Computed values

Ba2Rh3IrSb4 (P-4m2) by r²SCAN -> (ρλ)_max (worst transport axis) 67.4 ×10⁻¹⁶ Ω m²